Task: estimate the r²SCAN result for lanthanum yttrium oxide (LaY7O12) (C2/c).
Answer: highest longitudinal-optic (LO) polar mode frequency 614 cm^-1

Q: What does r²SCAN give for a (110)-oriented surface of hafnium titanium palladium antimonide (HfTi2Pd4Sb4) (I-42m) (Pd-terminated, with Ti2Sb2 beneath and, on the other side, HfPd2Sb2-terminated, with Pd beneath)?
A: The averaged surface energy E_surf is 1.38 J m-2 and the mean direction-averaged surface stress (tensile positive) is 1.3 N/m.